Computed values

Crystal; Space group; Method; Result
RhPdAl2; P4/mmm; DFT-r2SCAN; "nearest-neighbour bond length d(Pd–Al) 2.61 angstrom; nearest-neighbour bond length d(Rh–Al) 2.61 angstrom"
Na4NiI6F; Cm; r²SCAN+U+rVV10; "nearest-neighbour bond length d(Na–F) 2.13 angstrom; nearest-neighbour bond length d(Ni–I) 2.70 angstrom"
TlBiGeS3; P21/m; r²SCAN+rVV10; "nearest-neighbour bond length d(Ge–S) 2.37 angstrom; nearest-neighbour bond length d(Bi–S) 2.76 angstrom; nearest-neighbour bond length d(Tl–S) 3.02 angstrom"
Co5Zn2AlB2; P4/mbm; DFT-r2SCAN; "nearest-neighbour bond length d(Co–B) 1.97 angstrom; nearest-neighbour bond length d(Co–Al) 2.40 angstrom; nearest-neighbour bond length d(Zn–B) 2.42 angstrom"
SrMg14CoO16; Pmmm; r²SCAN+U; "nearest-neighbour bond length d(Co–O) 1.96 angstrom; nearest-neighbour bond length d(Mg–O) 1.96 angstrom; nearest-neighbour bond length d(Sr–O) 2.17 angstrom"
BaTiAs2; Cmcm; r²SCAN+rVV10; "nearest-neighbour bond length d(Ti–As) 2.38 angstrom; nearest-neighbour bond length d(Ba–As) 3.40 angstrom"
NbV2Mo3; P4/mmm; DFT-r2SCAN; "nearest-neighbour bond length d(V–Mo) 2.66 angstrom; nearest-neighbour bond length d(Nb–Mo) 2.75 angstrom"
Li2PdO2; Immm; DFT-r2SCAN; "nearest-neighbour bond length d(Li–O) 1.93 angstrom; nearest-neighbour bond length d(Pd–O) 2.04 angstrom"
CaGaAs; Cmcm; DFT-r2SCAN; "smallest gallium–gallium separation d_min 2.55 angstrom; nearest-neighbour bond length d(Ga–As) 2.58 angstrom; nearest-neighbour bond length d(Ca–As) 3.02 angstrom"
Ba4CuNb3O12; Im-3m; DFT-r2SCAN; "nearest-neighbour bond length d(Nb–O) 1.91 angstrom; nearest-neighbour bond length d(Cu–O) 2.21 angstrom; nearest-neighbour bond length d(Ba–O) 2.91 angstrom"
C2H8CdCl3N; P21/c; r²SCAN+rVV10; "nearest-neighbour bond length d(N–H) 1.03 angstrom; nearest-neighbour bond length d(H–C) 1.08 angstrom; nearest-neighbour bond length d(H–Cl) 2.42 angstrom; nearest-neighbour bond length d(Cd–Cl) 2.59 angstrom"
SrThBr6; C2/m; r²SCAN+rVV10; "nearest-neighbour bond length d(Th–Br) 2.82 angstrom; nearest-neighbour bond length d(Sr–Br) 3.02 angstrom"
Sc4RhAgGa2; R-3m; DFT-r2SCAN; "nearest-neighbour bond length d(Sc–Rh) 2.77 angstrom; nearest-neighbour bond length d(Sc–Ga) 2.83 angstrom; nearest-neighbour bond length d(Sc–Ag) 2.93 angstrom"
La2AuScTe5; Cmc21; r²SCAN+rVV10; "nearest-neighbour bond length d(Au–Te) 2.69 angstrom; nearest-neighbour bond length d(Sc–Te) 2.85 angstrom; nearest-neighbour bond length d(La–Te) 3.22 angstrom"
UCmO4; R-3m; r²SCAN+U; "nearest-neighbour bond length d(U–O) 2.14 angstrom; nearest-neighbour distance d(Cm–O) 2.44 angstrom"
YbOs2P2; I4/mmm; DFT-r2SCAN; "nearest-neighbour bond length d(Os–P) 2.34 angstrom; nearest-neighbour bond length d(Yb–P) 3.12 angstrom"
SrCaZnGa; Amm2; DFT-r2SCAN; "nearest-neighbour bond length d(Zn–Ga) 2.67 angstrom; nearest-neighbour bond length d(Ca–Zn) 3.09 angstrom; nearest-neighbour bond length d(Sr–Zn) 3.30 angstrom"
C15H14O2S; P-1; r²SCAN+rVV10; "nearest-neighbour bond length d(H–O) 0.99 angstrom; nearest-neighbour bond length d(C–H) 1.08 angstrom; nearest-neighbour bond length d(C–O) 1.24 angstrom; smallest carbon–carbon separation d_min 1.35 angstrom; nearest-neighbour bond length d(C–S) 1.71 angstrom"
CsSc(CO3)2; C2/c; DFT-r2SCAN; "nearest-neighbour bond length d(C–O) 1.28 angstrom; nearest-neighbour bond length d(Sc–O) 2.05 angstrom; nearest-neighbour bond length d(Cs–O) 2.99 angstrom"
Y3Mg7Ru; P63/mmc; DFT-r2SCAN; "nearest-neighbour bond length d(Y–Ru) 2.74 angstrom; smallest magnesium–magnesium separation d_min 2.99 angstrom"
Fr3Ce(PO4)2; P-3m1; r²SCAN+U; "nearest-neighbour bond length d(P–O) 1.52 angstrom; nearest-neighbour bond length d(Ce–O) 2.39 angstrom; nearest-neighbour bond length d(Fr–O) 3.02 angstrom"
Heusler Ru2MnSi; -; DFT-r2SCAN; "nearest-neighbour bond length d(Ru–Mn) 2.55 angstrom; nearest-neighbour bond length d(Ru–Si) 2.55 angstrom"
parafransoletite (Ca3Be2(HPO4)2(PO4)2·4H2O); -; DFT-r2SCAN; "nearest-neighbour bond length d(H–O) 0.98 angstrom; nearest-neighbour bond length d(P–O) 1.52 angstrom; nearest-neighbour bond length d(Be–O) 1.60 angstrom; nearest-neighbour bond length d(Ca–O) 2.30 angstrom"
Cs2Mn3S4; C222; r²SCAN+rVV10; "nearest-neighbour bond length d(Mn–S) 2.35 angstrom; nearest-neighbour bond length d(Cs–S) 3.56 angstrom"
Cs3NbCl7; P4/mbm; r²SCAN+rVV10; "nearest-neighbour bond length d(Nb–Cl) 2.41 angstrom; nearest-neighbour bond length d(Cs–Cl) 3.42 angstrom"
VSbS3; Pnma; r²SCAN+rVV10; "nearest-neighbour bond length d(V–S) 2.29 angstrom; nearest-neighbour bond length d(Sb–S) 2.51 angstrom"
Rb3Mg2MnCl9; P-3m1; r²SCAN+U+rVV10; "nearest-neighbour bond length d(Mg–Cl) 2.49 angstrom; nearest-neighbour bond length d(Mn–Cl) 2.52 angstrom; nearest-neighbour bond length d(Rb–Cl) 3.53 angstrom"
Y2ScRhGa3Si2; Amm2; DFT-r2SCAN; "nearest-neighbour bond length d(Ga–Si) 2.59 angstrom; nearest-neighbour bond length d(Rh–Ga) 2.60 angstrom; nearest-neighbour bond length d(Sc–Rh) 2.70 angstrom; nearest-neighbour bond length d(Y–Rh) 2.85 angstrom"
Co2Ni7; P-31m; DFT-r2SCAN; "smallest nickel–nickel separation d_min 2.45 angstrom; smallest cobalt–cobalt separation d_min 2.46 angstrom; nearest-neighbour bond length d(Co–Ni) 2.46 angstrom"
BaGa2GeS6; P1; DFT-r2SCAN; "nearest-neighbour bond length d(Ge–S) 2.21 angstrom; nearest-neighbour bond length d(Ga–S) 2.25 angstrom; nearest-neighbour bond length d(Ba–S) 3.43 angstrom"
FrY2F7; Cmmm; DFT-r2SCAN; "nearest-neighbour bond length d(Y–F) 2.20 angstrom; nearest-neighbour bond length d(Fr–F) 3.11 angstrom"
C4H8ClLiO2; P212121; r²SCAN+rVV10; "nearest-neighbour bond length d(H–C) 1.09 angstrom; nearest-neighbour bond length d(C–O) 1.43 angstrom; nearest-neighbour bond length d(Li–O) 1.94 angstrom; nearest-neighbour bond length d(Li–Cl) 2.30 angstrom"